Simulation summary

Within r2SCAN+rVV10, Cs3LaY2S6 (space group C2/m) (600 K) is found to have a phononic part of the thermal conductivity of 1.3 W/m·K, an isotopically pure lattice thermal conductivity of 1.3 W/m·K, a lattice thermal conductivity κ_L for 100 nm grains of 1.0 W/m·K, a phonon thermal diffusivity D_ph of 0.95 mm²/s, a C_V of 1.37 MJ/(m³ K) and a heat-capacity-weighted anharmonic linewidth-to-frequency ratio in percent of 3.8. Within r2SCAN meta-GGA, MnPtPaO6 (space group C2/c) (300 K) is found to have a phononic part of the thermal conductivity for heat flow along the crystallographic a axis of 6.8 W/m·K, a lattice thermal conductivity along the b axis of 4.5 W/m·K and a lattice thermal conductivity along the c axis of 4.5 W/m·K.